First-principles data

Sr3CaY2O6 in Cm by GGA-PBEsol => volume of the unit cell 358.0 Å³, number of atoms in the cell 24, volume per atom 14.92 Å³
NiPt2Ag3Bi6 in R-3, no. 148 by r²SCAN => volume of the unit cell (hexagonal axes) 861.2 Å³, number of formula units Z 3, volume per atom 23.92 Å³
Ta4WC5 in I4/m by r²SCAN => volume of the unit cell (20 atoms) 219.2 Å³
GaB4P4Sb in Imm2, no. 44 by GGA-PBEsol => volume of the unit cell (Z = 2) 284.8 Å³
Ca2PCl in R-3m, no. 166 by GGA-PBEsol => volume of the unit cell (hexagonal axes) 295.7 Å³, number of atoms in the cell 12
AlBP2 in Cm by LDA => volume of the unit cell 246.0 Å³, number of formula units Z 4
YZrAl in P4/nmm by r²SCAN => volume of the unit cell 149.9 Å³, number of formula units Z 2
CrIrAu2 in P4/mmm by HSE => volume of the unit cell (Z = 1) 63.22 Å³, volume per atom 15.81 Å³
Hg4S2SeTe in I-42m, no. 121 by Stillinger-Weber (force field) => volume of the unit cell (16 atoms) 445.1 Å³, volume per atom 27.82 Å³
NiSi2P3 in Cm, no. 8 by r²SCAN => volume of the unit cell 616.7 Å³, number of formula units Z 6
Sn2GeC in P-6m2, no. 187 by r²SCAN => volume of the unit cell 185.4 Å³, number of formula units Z 2
ZrTa2C3 in I4/mmm, no. 139 by PET-OMAD-S (machine-learned potential) => volume of the unit cell 137.2 Å³, number of atoms in the cell 12, volume per atom 11.44 Å³
Y3Ag2Al in P4/mmm, no. 123 by BEEF-vdW => volume of the unit cell 144.9 Å³, number of atoms in the cell 6, volume per atom 24.16 Å³
BeCr2O4 in Fd-3m by r²SCAN => volume of the unit cell (56 atoms) 492.2 Å³
Pb2SnCd2Te5 in R3m, no. 160 by GGA-PBEsol => volume of the unit cell (hexagonal axes, 30 atoms) 902.7 Å³
GeO2 in C2/c, no. 15 by MACE-MPA-0 (machine-learned potential) => volume of the unit cell (48 atoms) 657.5 Å³
Ni2AuSi4 in R-3m, no. 166 by r²SCAN => volume of the unit cell (hexagonal axes) 294.0 Å³, number of formula units Z 3
Na3B3As2O9 in P2_1/c, no. 14 by r²SCANh => volume of the unit cell (Z = 4) 825.5 Å³
SiSn in Pmma, no. 51 by HSE => volume of the unit cell 107.2 Å³, number of formula units Z 2, volume per atom 26.80 Å³
YIn2GaO6 in R3, no. 146 by r²SCAN => volume of the unit cell (hexagonal axes) 367.3 Å³, number of atoms in the cell 30
MnOTe in Imm2 by MACE-MPA-0 (machine-learned potential) (remark: doubtful) => volume of the unit cell (24 atoms) 578.2 Å³
MnIrCoAl in P4222 by GGA-PBEsol => volume of the unit cell (16 atoms) 199.0 Å³
CuAl7 in P-6m2, no. 187 by PET-OMat-S (machine-learned potential) => volume of the unit cell 126.1 Å³, number of atoms in the cell 8, volume per atom 15.77 Å³
LaAuZn2Ge in Imm2, no. 44 by r²SCAN => volume of the unit cell 199.2 Å³, number of atoms in the cell 10
CaMgTi4O8 in Amm2, no. 38 by HSE => volume of the unit cell (28 atoms) 286.3 Å³
AgZnVO4 in I-4 by PET-OMAD-S (machine-learned potential) => volume of the unit cell (14 atoms) 208.9 Å³
Pb2SnGeTe4 in Cm, no. 8 by HSE => volume of the unit cell 520.2 Å³, number of formula units Z 2
Fe3CoGa in Cm, no. 8 by r²SCAN => volume of the unit cell 239.2 Å³, number of atoms in the cell 20
Al4BSb5 in Imm2 by GGA-PBEsol => volume of the unit cell 532.9 Å³, number of atoms in the cell 20
Ru3Mo3Ni2 in P4mm, no. 99 by LDA => volume of the unit cell 105.1 Å³, number of formula units Z 1
PbSbO2I in P21/m by GGA-PBEsol => volume of the unit cell 235.7 Å³, number of formula units Z 2
CoRh2Al3 in P-3m1, no. 164 by SevenNet-0 (machine-learned potential) => volume of the unit cell (Z = 1) 78.12 Å³